DFT results

Crystal & Symmetry & Method & Remark & Result \\
\hline
Cu3Sb2Sr & C2/m & DFT (r2SCAN) & - & theoretical electronic band gap 0.00 eV \\
CuInPdTi & F-43m & AM05 & - & E_f -0.39 eV per atom \\
Au2Ga4Ge2Ni & P-3m1 & DFT (PBEsol) & - & theoretical electronic band gap 0.00 eV \\
S2SeSiTl2 & P-1 & r2SCAN+rVV10 shifted to the HSE06 gap & - & theoretical excess of the optical onset over the energy gap 0.39 eV; direct absorption edge (α = 10 μm⁻¹) 3.02 eV; direct absorption coefficient at 589 nm 0.00 per μm; ideal PCE at 0.5 μm absorber thickness (direct transitions only) 6.8 % \\
InNiSb & F-43m & DFT (r2SCAN) & - & CIELAB lightness L* 84; a* (CIELAB colour) -1; yellowness (b*) 9; C* 9 \\
Al2Sn2O5 & Ccc2 & r2SCAN+rVV10 & - & E_f -2.39 eV per atom \\
Fm-3m PtIn2(111) on P63/mmc GaS(0001) & - & r2SCAN+rVV10 & this method failed a lab check: work of separation & work of separation per unit area 0.350 J m-2 \\
Ni2P2O7 & C2/m & r2SCAN+U & - & conduction-band effective mass 6.10 m₀ \\